compound	symmetry	case	method	remark	result
B1 hafnium(IV) carbide	-	-	r²SCAN	-	net spin moment 0.00 μ_B/atom
Sr6BiAl(BO3)6	R-3	neutral missing boron atom (v_B), in the boron-rich limit	r²SCAN	-	ΔEf 8.66 eV
La6BiSb5	C2/m	-	r2SCAN+rVV10	-	compression modulus 56 GPa
cubic thallium manganese trichloride	-	neutral lithium in an interstitial position (Li_i), 30-atom simulation cell	LDA	doubtful	net spin magnetisation per cell 0.374 Bohr magnetons; maximum atom-resolved spin moment 4.383 Bohr magnetons